Calculated properties

formula; symmetry; method; remark; magnetic moment [μB/formula unit]
Hg12 Mo1 O17 Zn6; Cm; r2SCAN; -; 0.00
Cr7Ir; I4/mmm; AM05; "doubtful; another spin order may be lower"; 2.37